Calculated properties

Formula & Space group & Functional & Remark & Result \\
\hline
Ta$_7$Pt & I4/mmm, No. 139 & EAM (force field) & - & unit-cell volume (Z = 2) 286.8 Å³; volume per atom 17.92 Å³ \\
Pd$_3$Sn$_4$ & C2/m, No. 12 & MACE-MPA-0 (machine-learned potential) & - & cell volume V 309.5 Å³; number of atoms in the cell 14; volume per atom 22.11 Å³ \\
TiAuZn2 & P4/mmm & PBEsol & - & unit cell volume 61.15 Å³; number of atoms in the cell 4 \\
TiNb$_2$Mo$_5$ & I4/mmm, No. 139 & r2SCAN & - & cell volume V 257.9 Å³; number of atoms in the cell 16 \\
MnP-type iridium monosilicide & Pnma, No. 62 & PBEsol & - & unit cell volume 112.0 Å³; number of atoms in the cell 8 \\
CaAuAs & P-6m2, No. 187 & optPBE-vdW & - & cell volume V (Z = 1) 70.46 Å³; volume per atom 23.49 Å³ \\
ScMnB$_4$ & Pbam, No. 55 & r2SCAN & - & unit cell volume (24 atoms) 211.0 Å³ \\
RbKMg$_2$BiSb & C2, No. 5 & SevenNet-0 (machine-learned potential) & - & unit-cell volume (24 atoms) 855.3 Å³; volume per atom 35.64 Å³ \\
indium monoiodide & Cmcm, No. 63 & r2SCANh & - & volume of the unit cell (8 atoms) 306.1 Å³; volume per atom 38.26 Å³ \\
Sc$_3$VO$_4$Cl$_4$ & Fmm2, No. 42 & r2SCAN+D3(BJ) & - & volume of the conventional unit cell (48 atoms) 858.0 Å³ \\
MnP-type palladium monosilicide & Pnma, No. 62 & r2SCAN & - & unit cell volume 118.2 Å³; number of formula units Z 4; volume per atom 14.77 Å³ \\
Pb$_3$Si$_2$C$_3$ & Fmm2, No. 42 & vdW-DF2 & - & volume of the unit cell (Z = 4) 733.7 Å³ \\
CdZn3S3Se & P1 & Stillinger-Weber (force field) & - & unit cell volume 174.8 Å³; number of formula units Z 1 \\
PtAu & P4/nmm, No. 129 & LDA & - & unit cell volume 63.07 Å³; number of formula units Z 2 \\
GeHfO$_3$ & R3m, No. 160 & r2SCAN-L & - & unit cell volume (hexagonal axes, Z = 3) 210.5 Å³ \\
La$_4$N$_2$Se$_3$ & Pnnm, No. 58 & SevenNet-l3i5 (machine-learned potential) & - & volume of the unit cell 474.0 Å³; number of atoms in the cell 18 \\
LiCr5Te8 & F-43m & r2SCAN+rVV10 & - & unit cell volume 1474 Å³; number of formula units Z 4; volume per atom 26.32 Å³ \\
Zr4AlN2 & Cmcm & r2SCAN & - & unit cell volume (Z = 4) 443.5 Å³ \\
Rh$_2$Mo$_3$O$_{12}$ & Pbcn, No. 60 & r2SCAN & - & unit-cell volume (68 atoms) 1100 Å³ \\
Mo4BCP2 & P-3m1 & SevenNet-0 (machine-learned potential) & - & volume of the unit cell 102.9 Å³; number of formula units Z 1; volume per atom 12.86 Å³ \\
Mg4NiRh & Cmmm & HISS & - & unit cell volume 201.9 Å³; number of atoms in the cell 12 \\
Ag$_2$CuIn & Pmm2, No. 25 & SCAN+rVV10 & doubtful: it relaxed to a cell whose proportions differ from the given one's by over 8% & conventional cell volume 66.26 Å³; number of atoms in the cell 4 \\
Y$_2$NO & C2/m, No. 12 & BLYP & - & cell volume (Z = 2) 119.6 Å³ \\
RbAgC$_2$ & P4/mmm, No. 123 & PBEsol & - & cell volume 104.6 Å³; number of atoms in the cell 4 \\
YOs2Al2B & P4/mmm & r2SCAN & - & unit cell volume 95.87 Å³; number of formula units Z 1 \\
BaYb$_2$Si$_3$O$_{10}$ & P2$_1$/m, No. 11 & r2SCAN & - & unit cell volume 424.6 Å³; number of formula units Z 2 \\
AlCu & Pmmn & PBE & - & cell volume V 55.09 Å³; number of formula units Z 2; volume per atom 13.77 Å³ \\
ZrBi$_2$ & Pnma, No. 62 & r2SCAN & - & unit cell volume 323.6 Å³; number of atoms in the cell 12 \\
SnSi3O8 & Fmm2 & WC & - & cell volume 969.5 Å³; number of atoms in the cell 48 \\
CaLa$_3$CuSb$_4$ & R3m, No. 160 & PBE & - & volume of the conventional unit cell (hexagonal axes) 852.1 Å³; number of formula units Z 3; volume per atom 31.56 Å³ \\
GaAlAs$_2$ & P1, No. 1 & GFN1-xTB (tight binding) & - & volume of the unit cell 182.4 Å³; number of formula units Z 2 \\
CdZn$_2$SeTe$_2$ & I-4m2, No. 119 & HSE12 & - & cell volume 345.2 Å³; number of atoms in the cell 12 \\